First-principles data

[r²SCAN+rVV10] Cl₅Cs₃I₂Pb₂ in I4/mmm: density ρ = 4.37 g/cm3, decomposition energy ΔEd (compound minus competing phases) = 7 meV per atom, cohesive energy Ec = 3.24 eV atom⁻¹
[DFT (r2SCAN)] BiDyOS₂ in P4/nmm: density ρ = 6.98 g/cm3, decomposition energy ΔEd (compound minus competing phases) = 54 meV per atom
[DFT (r2SCAN)] B₃NTa₅ in Cmcm: density ρ = 14.77 g/cm3, decomposition energy ΔEd (compound minus competing phases) = 73 meV per atom, cohesive energy Ec = 7.88 eV atom⁻¹, density of states at the Fermi level = 0.20 per eV per atom
[DFT (r2SCAN)] Hf₅Te₄ in I4/m: density ρ = 10.69 g/cm3, decomposition energy ΔEd (compound minus competing phases) = 27 meV per atom, cohesive energy Ec = 5.26 eV atom⁻¹, density of states at the Fermi level = 0.58 per eV per atom
[DFT (PBE)] BiCaPd in F4̄3m: density ρ = 7.46 g/cm3, decomposition energy ΔEd (compound minus competing phases) = 37 meV per atom, cohesive energy Ec = 3.43 eV atom⁻¹, density of states at the Fermi level = 0.77 per eV per atom
[r²SCAN+rVV10] antiperovskite BiNSr₃: density ρ = 5.74 g/cm3, decomposition energy ΔEd (compound minus competing phases) = -173 meV per atom, cohesive energy Ec = 3.75 eV atom⁻¹
[DFT (r2SCAN)] BaNiCuGe2 in I-4m2: density ρ = 6.54 g/cm3, decomposition energy ΔEd (compound minus competing phases) = 62 meV per atom, cohesive energy Ec = 4.06 eV atom⁻¹, density of states at the Fermi level = 0.57 per eV per atom
[DFT (r2SCAN)] BiNdOS₂ in P4/nmm: density ρ = 6.38 g/cm3, decomposition energy ΔEd (compound minus competing phases) = 16 meV per atom